MnNiSi (P-62m, no. 189) by r²SCAN → magnitude of e²qQ/h at the Ni site 0.831 MHz, max. NQR freq. (Ni) 0.468 MHz
SrEuSi2N4 (I-4) by r²SCAN → magnitude of e²qQ/h at the Eu site 346 MHz, max. NQR freq. (Eu) 104 MHz, V_zz(N) 2.37 ×10²¹ V/m², η of the EFG at N 0.82, magnitude of e²qQ/h at the N site 1.17 MHz, max. NQR freq. (N) 1.12 MHz
LaCu4As3 (P4/mmm, no. 123) by r²SCAN → magnitude of e²qQ/h at the Cu site 7.69 MHz, max. NQR freq. (Cu) 3.95 MHz
SrMnSeO6 (P312, no. 149) by r2SCAN+U → magnitude of e²qQ/h at the O site 7.78 MHz, max. NQR freq. (O) 2.14 MHz